At the MACE-MPA-0 (machine-learned potential) level, Ni4PdMn3 (Cmmm) shows a volume of the unit cell (Z = 2) of 202.3 Å³.

According to r2SCAN, Pb2BrClF2 (P4mm) has a unit-cell volume of 129.4 Å³ and a number of formula units Z of 1.

At the PET-OMat-S (machine-learned potential) level, ZnCoF4 (Cmmm) shows a unit cell volume of 145.8 Å³, a number of atoms in the cell of 12 and a volume per atom of 12.15 Å³.

At the MACE-MPA-0 (machine-learned potential) level, Ga2SrBa2 (P-3m1) shows a cell volume V (5 atoms) of 193.0 Å³.

According to LDA, Bi2Ga3CuSe2 (P-4m2) has a unit cell volume of 205.3 Å³ and a number of formula units Z of 1.

According to PBEsol, NaIn2Ga (P4/mmm) has a unit cell volume of 90.72 Å³ and a number of atoms in the cell of 4.

At the r2SCAN level, NiCoZr2 (P2_1/m) shows a unit cell volume (Z = 2) of 130.0 Å³.

At the r2SCAN level, Al4Zn6Pt5Mg5 (I-4) shows a unit-cell volume (Z = 2) of 598.4 Å³ and a volume per atom of 14.96 Å³.

According to HSE06, InRhNbNa (F-43m) has a unit-cell volume of 269.7 Å³, a number of formula units Z of 4 and a volume per atom of 16.86 Å³.

At the r2SCAN level, BiIn3O7 (Cmcm) shows a unit-cell volume (Z = 4) of 561.2 Å³ and a volume per atom of 12.76 Å³.

According to HSE06+D3, W7OsS16 (Cm) has a unit cell volume (Z = 2) of 806.4 Å³ and a volume per atom of 16.80 Å³.

According to r2SCAN, HfTiRu2 (Fm-3m) has a unit cell volume of 250.7 Å³, a number of atoms in the cell of 16 and a volume per atom of 15.67 Å³.

At the optB88-vdW level, double perovskite Cs2NaFeCl6 (Fm-3m) shows a unit cell volume of 1097 Å³ and a number of formula units Z of 4.

At the PBEsol level, AgSbAs2 (I-42d) shows a conventional cell volume of 428.8 Å³ and a number of atoms in the cell of 16.

According to LDA, CuAlS2 (Amm2) has a unit-cell volume of 132.9 Å³ and a number of formula units Z of 2.

According to r2SCAN+rVV10, NbAgRb2S4 (I-4) has a cell volume of 465.0 Å³, a number of atoms in the cell of 16 and a volume per atom of 29.06 Å³.